DFT results

At the r²SCAN level, rhombohedral CaPb2WO6 (space group R3, #146) shows a unit cell volume (hexagonal axes, 30 atoms) of 432.9 Å³ and a volume per atom of 14.43 Å³. According to r²SCAN, VRu8 (space group I4/mmm) has a cell volume of 243.7 Å³, a number of atoms in the cell of 18 and a volume per atom of 13.54 Å³.